{"formula": "AlRh4Mg2Si", "sg": "P4/mmm", "xc": "DFT-r2SCAN", "NN Mg–Rh separation [Å]": 2.57, "NN Rh–Si separation [Å]": 2.57, "NN Rh–Al separation [Å]": 2.62}
{"formula": "TaZnAl4", "sg": "Pmmm", "xc": "DFT-r2SCAN", "dNN(Al–Al) [Å]": 2.70, "NN Zn–Al separation [Å]": 2.72, "NN Ta–Al separation [Å]": 2.76}